DFT results

With r²SCAN, we obtain for a neutral vacancy on the Y sublattice in YCo12B6 (#166) (Y-rich conditions) a formation energy without structural relaxation of 5.70 eV and a net moment change of 3.1 Bohr magnetons.

With r²SCAN+rVV10, we obtain for a neutral vacancy on the La sublattice in La4As3 (#220) (La-rich conditions) a formation energy without structural relaxation of 2.64 eV.

Calculations on a neutral vacancy on the Fe sublattice in CaFeIrSi2 (#119) (Fe-rich conditions) with r²SCAN yield a formation energy without structural relaxation of 1.41 eV and a net moment change of 3.2 Bohr magnetons.

Calculations on a neutral vacancy on the In sublattice in InGaN2 (#122) (In-rich conditions) with r²SCAN yield a formation energy without structural relaxation of 6.56 eV and a net moment change of 3 Bohr magnetons.

With r²SCAN, we obtain for a neutral vacancy on the Ru sublattice in Ba3CaRu2O9 (#164) (Ru-rich conditions) a formation energy without structural relaxation of 11.35 eV and a net moment change of 2 Bohr magnetons.

With r²SCAN, we obtain for a neutral Sc vacancy in Sc2Se3 (Fddd) (site 16g at 0.12 0.12 0.04, Sc-rich) a formation energy without structural relaxation of 7.95 eV.

With r²SCAN, we obtain for a neutral vacancy on the O sublattice in Ba3SrIr2O9 (#15) (8f (0.04, 0.18, 0.1), under oxygen-rich growth conditions) a formation energy without structural relaxation of 3.65 eV.

With r²SCAN+rVV10, we obtain for a neutral vacancy on the Ga sublattice in Sr2YGaTe5 (#36) (Ga-rich conditions) a formation energy without structural relaxation of 3.29 eV.